## Cd₃Ga₂O₆ (R3m, No. 160)
MACE-MPA-0 (machine-learned potential) results
unit cell volume (hexagonal axes): 455.1 Å³
number of formula units Z: 3